We ran r²SCAN on Hf₃Zn₃C (No. 227) and found that its mean onsite force constant of the hafnium atoms is 181 N/m, its mean onsite force constant of the zinc atoms is 101 N/m and its mean onsite force constant of the carbon atoms is 211 N/m.
When SrRu₃O₉ (No. 191) is calculated with r²SCAN, the site magnetic moment (max.) is 1.01 Bohr magnetons, the μ_0M is 0.00 T, the absolute DOS spin polarization at E_F is 0.00 % and the energetic preference for ferromagnetism over the lowest-lying alternative ordering is -61 meV per magnetic atom.
When LaSeS (P21/c) is calculated with G0W0 with spin-orbit coupling, the calculated band gap is 0.50 eV.
When unstrained LaLuO3 (perovskite, Pnma) is measured, the optical gap is 5.6 eV. We ran r²SCAN+rVV10 on LaLuO₃ (No. 194) (in the LaScO₃ lattice) and found that its calculated smallest valence-to-conduction band gap at the same k-point is 3.648 eV.
When RbNbF₆ (No. 148) is calculated with r²SCAN, the mean vibrational wavenumber of the Rb sublattice is 70 cm-1, the mean vibrational wavenumber of the Nb sublattice is 264 cm-1 and the mean vibrational wavenumber of the F sublattice is 288 cm-1.
When the AlSb (001)–TiSe interface is calculated with r²SCAN, the interface energy is 0.54 J/m2.
When the XPS Ru 3d signal of WC-type RuB (reference: ruthenium, in space group 194) is calculated with r²SCAN, the core-level binding energy referenced to the Fermi level is 280.23 eV, the chemical shift of the core level is 0.23 eV, the initial-state shift is -0.09 eV and the core-hole screening contribution to the binding energy shift is 0.32 eV.
When BaZnO₂ (No. 62) is calculated with r²SCAN (remark: without LO-TO splitting), the highest Γ-point phonon frequency is 603 cm-1.
We ran r²SCAN+rVV10 on amorphous Ge₀.₂₇Te₀.₂₃Se₀.₅ (remark: a learned potential made the glass; its conductivities tend to be high) and found that its minimum thermal conductivity at room temperature (Cahill-Pohl model) is 0.24 W/mK, its high-temperature limit of the Cahill-Pohl minimum thermal conductivity is 0.25 W/mK, its longitudinal wave velocity is 2.15 km/s and its shear-wave velocity V_S is 1.18 km/s.
When ZrHfCrSe (Pmma) (2 + 2 superlattice) is calculated with PBEsol+DMFT, the calculated band gap is 0.00 eV.
We ran HSE on In6Ga2N (Fm-3m) (on the lattice of Sc6Ga2N) and found that its calculated band gap is 0.00 eV.
We ran r²SCAN+D4 on GaSiAsSe (No. 187) and found that its mass per unit volume is 4.39 g cm⁻³ and its energy above the lowest-energy combination of other phases is 28 meV/atom.
When AsP₂ (No. 12) is calculated with r²SCAN+rVV10, the CIE 1976 lightness is 65, the CIE a* is 1, the CIE b* is -3 and the colour coordinate C* (CIELAB) is 3.
When VSbSe₃ (No. 62) (for T = 300 K) is calculated with r²SCAN+rVV10, the median phonon group velocity (heat-carrying modes, κ_max direction) is 1.6 km/s and the median phonon lifetime (heat-carrying modes, κ_max direction) is 12 ps.
We ran PET-MAD-S 1.6 (machine-learned potential) on Rb₃KSe₂ (No. 115) (remark: without LO-TO splitting) and found that its highest Γ-point phonon frequency is 119 cm-1.
We ran r²SCAN on Zr(HPO₄)₂ (No. 110) (remark: without LO-TO splitting) and found that its highest Γ-point phonon frequency is 3633 cm-1.